Computed values

Formula; Space group; Method; Result
CuFe3Cr8S16; P-4m2; r2SCAN meta-GGA; "volume of the unit cell 490.8 Å³; number of formula units Z 1"
Ir5GaAl4; P4/mmm; DFT (PBEsol); "volume of the unit cell 134.4 Å³; number of formula units Z 1"
CsCuMgS2; Cmme; HSE06 hybrid DFT; "volume of the unit cell 531.0 Å³; number of atoms in the cell 20"
wurtzite CdS; P6_3mc; r2SCAN meta-GGA; volume of the unit cell (4 atoms) 101.9 Å³
WMo; Cmmm; DFT (PBE); "volume of the unit cell 63.87 Å³; number of formula units Z 2"
Cu14AuZn; Amm2; r2SCAN meta-GGA; "volume of the unit cell 384.3 Å³; number of atoms in the cell 32"
Fe2O3(OH); P1; r2SCAN+U; volume of the unit cell (Z = 4) 310.5 Å³
NaTlS2; C2/m; r2SCAN meta-GGA; volume of the unit cell (Z = 2) 177.9 Å³
Au2ZnGeS4; Pmn2_1; r2SCAN meta-GGA; "volume of the unit cell 349.0 Å³; number of formula units Z 2; volume per atom 21.81 Å³"
LaMnGa2; P4/mmm; MACE-MPA-0 (machine-learned potential); volume of the unit cell (Z = 1) 80.71 Å³
Li5AgO3; P2_1/m; r2SCAN meta-GGA; "volume of the unit cell 175.3 Å³; number of formula units Z 2"
wolframite-type InVO4; P2/c; BEEF-vdW; "volume of the unit cell 138.4 Å³; number of atoms in the cell 12"
Ca2La3Ir2; C2/m; r2SCAN meta-GGA; "volume of the unit cell 425.6 Å³; number of formula units Z 2; volume per atom 30.40 Å³"
Rh5Si3; Pbam; DFT (PBEsol); volume of the unit cell (Z = 2) 207.8 Å³
zincblende CdTe; F-43m; r2SCAN meta-GGA; volume of the unit cell (8 atoms) 279.6 Å³
Ti4O7; P1; r2SCAN+U; volume of the unit cell (Z = 2) 236.5 Å³
NbWS4; Pmmn; r2SCAN+rVV10; volume of the unit cell (Z = 2) 226.2 Å³
AgH4BiO4; P2/m; PBE+D3(BJ); "volume of the unit cell 112.0 Å³; number of atoms in the cell 10"
Si8C3Ge5; Pm; DFT (PBEsol); "volume of the unit cell 273.4 Å³; number of atoms in the cell 16"
CuAlSn2As4; I-4; r2SCAN meta-GGA; "volume of the unit cell 397.0 Å³; number of atoms in the cell 16"
PaRu2Ge2; I4/mmm; r2SCAN meta-GGA; "volume of the unit cell (10 atoms) 175.1 Å³; volume per atom 17.51 Å³"
Ruddlesden-Popper Ba2ZrO4; I4/mmm; DFT (PBEsol); volume of the unit cell (Z = 2) 231.9 Å³
Ga2PAs; P3m1; DFT (PBEsol); "volume of the unit cell 85.30 Å³; number of formula units Z 1"
Bi3As5Te6; Pm; DFT (PBEsol); "volume of the unit cell 396.0 Å³; number of atoms in the cell 14"